formula  symmetry  theory  remark  total magnetic moment [μB per formula unit]
rhombohedral Fe1 Ni2 O6 Re1  R3, #146  r²SCAN  another spin order may be lower  3.0